First-principles data

1. calcium platinum silicide (CaPtSi2) (#63): r²SCAN formation energy -0.86 eV per atom
2. Cu2HgSnSe2S2 (#42): r2SCAN + spin-orbit coupling (remark: The undoped crystal's own electrons and holes change the coefficient by 10 μV/K or more up to 10¹⁹ per cm³ at 300 K, up to 10²⁰ at 600 K and up to 10²⁰ at 900 K, and the second set's often at heavier doping and lower temperature too. Those values, of which some even have their sign reversed, hang on the gap, and on giving electrons and holes the same relaxation time. r2SCAN usually makes a gap too narrow. HSE06 gives these bands a gap of 0.54 eV) thermoelectric power of the undoped crystal at 300 K with density-of-states scattering -115 μV/K, thermoelectric power of the undoped crystal at 600 K with density-of-states scattering -74 μV/K, thermoelectric power of the undoped crystal at 900 K with density-of-states scattering -56 μV/K
3. cubic yttria (#206), pair made of silicon replacing yttrium and an yttrium-site vacancy: r²SCAN (remark: Si_Y–v_Y(+2) can rearrange into a lower defect; the host may rearrange around Si_Y–v_Y(+2); a lower state of Si_Y–v_Y(+2) may be missing; the host may rearrange around Si_Y–v_Y(+1)) double donor level (+2/+1) above E_v -0.53 eV
4. AlMo4S8 (F-43m), (111) surface, ending in Al over S, from the bulk band edges: HSE E_vac − E_CBM 5.50 eV
5. MoAl3 intermetallic (#12): r²SCAN arithmetic mean of the phonon frequencies 271 1/cm, θ_D (from mean phonon frequency) 520 K, largest phonon band gap 0 1/cm, vibrational energy at 0 K 50.4 meV per atom, constant-volume specific heat (Cv, 298 K) 0.485 J/(g K)
6. Co2RuGa intermetallic (#225): r²SCAN density 9.64 g/cm³, energy above the lowest-energy combination of other phases 86 meV per atom, cohesive energy 4.73 eV per atom, DOS at E_F 0.25 per eV per atom
7. yttrium scandium sulfide (Y2Sc4S9) (#165): r²SCAN distance to the convex hull 52 meV per atom, cohesive energy 5.62 eV per atom, density 3.17 g/cm³
8. CdMgSSe (P-4m2): GGA-PBEsol Θ_D (elastic) 227.7 K
9. monoclinic hafnia, pair made of nitrogen replacing oxygen and the hydrogen interstitial: HSE transition level (+2/0) above E_v 1.58 eV, transition level (+2/0) below E_c 4.11 eV, transition level (0/-2) above E_v 4.58 eV, transition level (0/-2) below E_c 1.11 eV
10. NH4Fe(HPO3)2 (#186): r2SCAN+U+rVV10 shifted to the HSE06 gap refractive index for 589 nm light polarised normal to the c axis 1.74, refractive index n_c at 589 nm 1.66
11. Be2Sn2As3P (#5), tin-on-beryllium antisite: HSE (remark: further charges may be stable) transition level (+2/0) above E_v 1.25 eV, transition level (+2/0) below E_c 0.11 eV
12. chromium gallium sulfide (Cr2Ga2S5) (#194): rev-vdW-DF2 near-Fermi-level density of states (DOS, window half-width ≈ 0.4 eV) 0.519 states/eV per atom, spin polarization ratio near the Fermi energy 14.48 %, largest on-site spin moment 2.682 Bohr magnetons
13. MgAgGa2 (P4/mmm): r²SCAN mean net atomic charge of Mg from Bader analysis 1.59 e, mean net atomic charge of Ag from Bader analysis -0.69 e, mean net atomic charge of Ga from Bader analysis -0.45 e
14. thallium calcium cadmium fluoride (Tl2CaCdF6) (#123): HSE calculated minimum direct energy gap 5.48 eV, calculated band gap including spin-orbit coupling 5.29 eV, calculated spin-orbit-corrected direct band-gap energy 5.31 eV
15. La5O4F7 (C2): r²SCAN distance to the convex hull 15 meV per atom, cohesive energy 6.55 eV per atom, density 6.01 g/cm³
16. barium tin telluride (BaSn3Te4) (#65): r2SCAN+rVV10 distance to the convex hull 63 meV per atom, cohesive energy 3.51 eV per atom, density 5.99 g/cm³, energy of formation including the spin-orbit interaction -0.666 eV per atom
17. CoNiV4Se8 (P-1), at 15 GPa: r²SCAN longest Ni bond length in the first coordination shell 2.412 angstrom, ΔV/V -11.30 %
18. C6H14O6 (#4): r2SCAN+rVV10 mean net atomic charge of C from Bader analysis 0.52 e, mean net atomic charge of H from Bader analysis 0.30 e, mean net atomic charge of O from Bader analysis -1.21 e
19. Ag2ZnGeSe4 (I-4): r²SCAN germanium 4p occupation number per atom 2.2, selenium 4p occupation number per atom 4.8, selenium 4p band centre (filled states only, valence band top at zero) -2.92 eV
20. La4GeSiSe2 (#74): r2SCAN+rVV10 centroid of the occupied Ge 4p PDOS (E_F = 0) -0.80 eV, silicon 3p occupation number per atom 3.1, centroid of the occupied Si 3p PDOS (E_F = 0) -0.80 eV, selenium 4p occupation number per atom 4.6, centroid of the occupied Se 4p PDOS (E_F = 0) -3.42 eV
21. YScTeO6 (#163): r²SCAN single-axis rms displacement u_rms (Y, 298 K) 0.069 angstrom, single-axis rms displacement u_rms (Sc, 298 K) 0.072 angstrom, single-axis rms displacement u_rms (Te, 298 K) 0.056 angstrom, single-axis rms displacement u_rms (O, 298 K) 0.079 angstrom
22. lithium magnesium titanium oxide (Li2MgTi9O20) (#6): r²SCAN electric field gradient V_zz at Mg 0.44 ×10²¹ V/m², η_Q(Mg) 0.56, Mg quadrupolar coupling constant C_Q (absolute value) 2.13 MHz, highest ν_NQR(Mg) 0.607 MHz
23. germanium carbide (GeC) (#194), -3.6% uniaxial strain along [0001]: r2SCAN+rVV10 E_strain 2.466 meV per atom, stress along the uniaxial loading direction (positive for tension) -1.297 GPa
24. Ba3(BO3)P (#194), phosphorus-site vacancy: HSE (remark: further charges may be stable) double donor level (+2/+1) above E_v 0.83 eV, double donor level (+2/+1) below E_c 1.43 eV